Calculated properties

Calculations on hexagonal LaAgSi (P6₃/mmc) with r²SCAN yield a cell volume (6 atoms) of 142.0 Å³.